Calculated properties

YbK2I4 [I4/mmm] / r2SCAN+rVV10 / in-plane electron effective mass m*_ab 0.33 m0 / electron m* (∥ c) 6.6 m0
VTlLi2Se4 [I-42m] / r2SCAN+rVV10 / in-plane electron effective mass m*_ab 2.5 m0 / electron m* (∥ c) 0.98 m0
Cd2BaO3 [Pmmn] / r2SCAN meta-GGA / effective mass of electrons along the crystallographic b axis 0.26 m0 / electron m* (∥ c) 0.30 m0 / electron effective mass along [100] 0.31 m0
AlAm3O6 [Cmc21] / r2SCAN meta-GGA / electron m* (∥ c) 14 m0 / electron effective mass along [100] 17 m0
GaCd2CuTe4 [I-42m] / r2SCAN+rVV10 / in-plane electron effective mass m*_ab 0.090 m0 / electron m* (∥ c) 0.10 m0
nickel trifluoride [C2] / r2SCAN+U / electron effective mass along a direction 8° from [10−1] 1.5 m0 / electron effective mass along a direction 3° from [101] 3.6 m0 / effective mass of electrons along the crystallographic b axis 4.4 m0
Er2O2CN2 [P-3m1] / r2SCAN meta-GGA / in-plane electron effective mass m*_ab 0.58 m0 / electron m* (∥ c) 1.2 m0
tetrachlorosilane [P21/c] / r2SCAN+rVV10 / conduction-band effective mass along the [101] axis 0.68 m0 / effective mass of electrons along the crystallographic b axis 0.81 m0 / conduction-band effective mass along the [10−1] axis 0.87 m0
orthorhombic rhenium dioxide / r2SCAN meta-GGA / effective mass of electrons along the crystallographic b axis 0.85 m0 / electron m* (∥ c) 1.5 m0 / electron effective mass along [100] 2.4 m0
Fr2VAs2 [Ibam] / r2SCAN+rVV10 / electron m* (∥ c) 0.077 m0 / effective mass of electrons along the crystallographic b axis 2.1 m0 / electron effective mass along [100] 7.2 m0
C14H17NO [P-1] / r2SCAN+rVV10 / electron m* at 13° relative to the a axis 4.7 m0 / electron effective mass along a direction 8° from [1−1−1] 6.7 m0 / electron effective mass along a direction 9° from [01−1] 13 m0
CaRb3Cs3Cl8 [R-3m] / r2SCAN+rVV10 / in-plane electron effective mass m*_ab 0.52 m0 / electron m* (∥ c) 0.55 m0
V2Cs2O5 [C2/m] / r2SCAN+U / effective mass of electrons along the crystallographic b axis 1.1 m0 / effective electron mass at 3° to the c direction 46 m0
PtRb2I4 [I4/mmm] / r2SCAN+rVV10 / in-plane electron effective mass m*_ab 0.44 m0
MnBaLiS3 [P21/m] / r2SCAN meta-GGA / effective mass of electrons along the crystallographic b axis 0.39 m0 / effective electron mass at 2° to the c direction 5.2 m0 / m_n* at 2° to the bc-plane normal 17 m0
Na2PdH2F8 [C2/m] / r2SCAN meta-GGA / effective mass of electrons along the crystallographic b axis 6.8 m0 / electron effective mass along a direction 14° from the reciprocal axis c* 8.4 m0 / electron m* at 14° relative to the a axis 13 m0
C14H17NO2S3 [P-1] / r2SCAN+rVV10 / effective electron mass along a direction 15° from [010] 10 m0 / electron effective mass along a direction 16° from the reciprocal axis c* 25 m0 / m_n* at 18° to the bc-plane normal 32 m0
AgLiCl2 [P-4m2] / r2SCAN meta-GGA / in-plane electron effective mass m*_ab 0.45 m0 / electron m* (∥ c) 0.44 m0
Mn6MgSr8O20 [P1] / r2SCAN+U / electron effective mass along [100] 2.2 m0
Na2CuNbS4 [P-42m] / r2SCAN+rVV10 / in-plane electron effective mass m*_ab 2.6 m0 / electron m* (∥ c) 1.3 m0
PuScHgO6 [P-31c] / r2SCAN meta-GGA / in-plane electron effective mass m*_ab 1.6 m0 / electron m* (∥ c) 2.2 m0
ordered Na0.5Li1.5PbO3 [C2/m] / r2SCAN meta-GGA / m_n* at 7° to the bc-plane normal 0.37 m0 / effective mass of electrons along the crystallographic b axis 0.38 m0 / effective electron mass at 7° to the c direction 0.43 m0
K2LiN3H6 [P42/m] / r2SCAN meta-GGA / in-plane electron effective mass m*_ab 0.52 m0 / electron m* (∥ c) 0.56 m0
InAg2AsS4 [P1] / r2SCAN meta-GGA / electron effective mass along a direction 12° from the reciprocal axis c* 0.64 m0 / electron effective mass along a direction 12° from [110] 0.92 m0 / electron m* at 26° relative to the a axis 1.0 m0
SrYSe2F [P4/nmm] / r2SCAN meta-GGA / in-plane electron effective mass m*_ab 0.26 m0
inverse spinel magnesium gallate [Imma] / r2SCAN meta-GGA / electron effective mass along [100] 0.27 m0 / electron m* (∥ c) 0.29 m0 / effective mass of electrons along the crystallographic b axis 0.31 m0
CaAlAsO [P63mc] / r2SCAN meta-GGA / in-plane electron effective mass m*_ab 0.24 m0 / electron m* (∥ c) 1.4 m0
C10H8ClN3O4 [P-1] / r2SCAN+rVV10 / effective mass of electrons (5° from the normal to the a–c plane) 0.97 m0 / electron m* at 2° relative to the a axis 3.0 m0 / electron effective mass along a direction 5° from the reciprocal axis c* 4.2 m0
C8H24O12Si8 [R-3] / r2SCAN+rVV10 / in-plane electron effective mass m*_ab 0.58 m0 / electron m* (∥ c) 0.57 m0
Ca3SbP [Pmmn] / r2SCAN+rVV10 / electron effective mass along [100] 0.31 m0 / electron m* (∥ c) 0.54 m0 / effective mass of electrons along the crystallographic b axis 0.92 m0
ordered Ba0.5Ca0.5Te [R3m] / r2SCAN+rVV10 / in-plane electron effective mass m*_ab 0.49 m0 / electron m* (∥ c) 0.74 m0
CmAsO3 [P21/m] / r2SCAN meta-GGA / effective mass of electrons along the crystallographic b axis 1.1 m0 / m_n* at 22° to the bc-plane normal 1.1 m0 / electron effective mass along a direction 8° from [10−1] 2.1 m0